r2SCAN+rVV10 run on C7H9ClN4O (space group No. 2) finished: conduction-band density-of-states effective mass = 7.7 m₀, effective conduction band density of states (300 K) = 5.4e+20 cm⁻³, CB1–CB2 separation = 0.01 eV, hole eff. mass = 13 m₀, DOS effective mass m*_DOS (holes) = 10 m₀, effective valence band density of states (300 K) = 8.1e+20 cm⁻³